Simulation summary

formula, space group, theory, result
tetragonal V₂Pd, "P4/nmm, tetragonal", DFT-HSE06, unit cell volume 81.94 Å³; number of formula units Z 2
tetragonal KAlGe₃O₈, "P4₂/m, tetragonal", r²SCAN+rVV10, conventional cell volume (Z = 4) 536.6 Å³
Sc4Zn, I4/mmm, DFT-r2SCAN, unit cell volume 226.1 Å³; number of atoms in the cell 10; volume per atom 22.61 Å³
wurtzite-derived CdGeN₂, -, r²SCANh, cell volume V 208.2 Å³; number of formula units Z 4
CsCl-type LiAg, "Pm3̄m, cubic", DFT-PBEsol, unit-cell volume (2 atoms) 30.10 Å³
orthorhombic TiSiO₄, "Cmmm, orthorhombic", PET-OMat-S (machine-learned potential), unit cell volume 112.3 Å³; number of formula units Z 2
tetragonal ScTi₄C₅, "I4/m, tetragonal", DFT-r2SCAN, volume of the unit cell (Z = 2) 211.6 Å³
tetragonal YMgSi₂, "I4₁/amd, tetragonal", DFT-r2SCAN, volume of the conventional unit cell 632.0 Å³; number of atoms in the cell 32
orthorhombic Al₂NP, "Pmc2₁, orthorhombic", DFT-PBEsol, conventional cell volume (Z = 2) 117.8 Å³; volume per atom 14.72 Å³
tetragonal Ti₂WNbC₄, "P4mm, tetragonal", DFT-HSE06, cell volume 82.29 Å³; number of atoms in the cell 8
trigonal In₂AlAs₂Sb, "P3m1, trigonal", DFT (LDA), volume of the conventional unit cell 164.8 Å³; number of formula units Z 1
BiBr3, P63/mmc, r²SCAN+D4, unit cell volume (Z = 2) 593.7 Å³
orthorhombic Rb₃Ti₂Cl₉, "Cmc2₁, orthorhombic", r²SCAN+U+rVV10, unit-cell volume 1505 Å³; number of atoms in the cell 56; volume per atom 26.88 Å³
trigonal KBaLaTi₂ReO₉, "P3m1, trigonal", DFT-HSE06, volume of the conventional unit cell 183.9 Å³; number of formula units Z 1; volume per atom 12.26 Å³
monoclinic Cd₆SSe₂Te₃, "Pm, monoclinic", DFT-r2SCAN, conventional cell volume (12 atoms) 374.8 Å³; volume per atom 31.23 Å³
tetragonal MgSn₄Te₅, "I4/m, tetragonal", SOGGA, cell volume V (Z = 2) 592.8 Å³